{"compound": "rhombohedral LuPdCu3Sn", "space_group": "R3m", "method": "r2SCAN meta-GGA", "volume of the unit cell (hexagonal axes) [Å³]": 283.3, "number of formula units Z": 3}
{"compound": "tetragonal Sc2LiGa2", "space_group": "P4/mbm", "method": "r2SCAN meta-GGA", "conventional cell volume [Å³]": 192.3, "number of atoms in the cell": 10}